[DFT-r2SCAN] tetragonal TiCrMn2 (P4/mmm): ε_2 at 3 eV excluding the intraband (Drude) term = 15, ε_2 at 5 eV excluding the intraband (Drude) term = 9.7
[r²SCAN+rVV10] orthorhombic Eu3InP3 (Pnma): ε_2 at 0.5 eV excluding the intraband (Drude) term = 17, ε_2 at 0.75 eV excluding the intraband (Drude) term = 14, ε_2 at 1 eV excluding the intraband (Drude) term = 9.3, ε_2 at 1.25 eV excluding the intraband (Drude) term = 6.2, ε_2 at 1.5 eV excluding the intraband (Drude) term = 4.0, ε_2 at 2 eV excluding the intraband (Drude) term = 3.4